Simulation summary

formula; space group; functional; elongation of the crystal's equilibrium form; Wulff shape flatness; proportion of the equilibrium particle surface occupied by the dominant facet type [%]; average surface energy of the equilibrium crystal shape [J m-2]; E_form (5 nm NP) [eV per atom]; sphericity of the Wulff shape
BaCaTe4; P4/nbm; r²SCAN+rVV10; 1; 1.09; 34; 0.54; -1.186; 0.955